First-principles data

## Sr₂InHfO₆ (space group P2₁/c)
r2SCAN results
cell volume V (Z = 2): 278.4 Å³

## Ga₂As₂Se₃Te₃ (space group P2/m)
HSE06+D3(BJ) results
cell volume V: 233.0 Å³
number of atoms in the cell: 10

## Ca₃Au₂In₃ (space group P-62m)
r2SCAN results
cell volume V (Z = 1): 203.0 Å³

## Ni₂AlAs (space group Pmn2₁)
PBE results
cell volume V: 108.5 Å³
number of formula units Z: 2

## Tl₇InTe₄ (space group P3m1)
r2SCAN results
cell volume V (Z = 1): 428.2 Å³

## Hf₂Ti₂N₄SO (space group Amm2)
SevenNet-0 (machine-learned potential) results
cell volume V (20 atoms): 345.0 Å³

## CsCl-type YCu
PBEsol results
cell volume V: 39.32 Å³
number of atoms in the cell: 2
volume per atom: 19.66 Å³

## Y₂MoO₆ (space group I-42m)
PET-OMat-S (machine-learned potential) results
cell volume V (18 atoms): 259.8 Å³

## ordered ZnSe₀.₅Te₀.₅ (space group R3m)
Stillinger-Weber (force field) results
cell volume V (hexagonal axes): 307.7 Å³
number of atoms in the cell: 12

## zincite (ZnO)
r2SCAN results
cell volume V: 47.44 Å³
number of atoms in the cell: 4

## V₂MoCr (space group Fm-3m)
PBEsol results
cell volume V (16 atoms): 208.0 Å³

## Ni₉CdInSnN₃ (space group P3m1)
r2SCAN results
cell volume V (15 atoms): 169.2 Å³

## PdNiAgIn₂ (space group P3m1)
PBEsol results
cell volume V (5 atoms): 88.56 Å³
volume per atom: 17.71 Å³

## CaIn₂Se₄ (space group I422)
WC results
cell volume V (Z = 2): 373.4 Å³
volume per atom: 26.67 Å³

## Ga₂GeTe₄ (space group I-4m2)
PET-MAD-S 1.6 (machine-learned potential) results
cell volume V: 389.4 Å³
number of formula units Z: 2

## RbZnAs (space group P6₃/mmc)
r²SCAN+D3(BJ) results
cell volume V (6 atoms): 165.7 Å³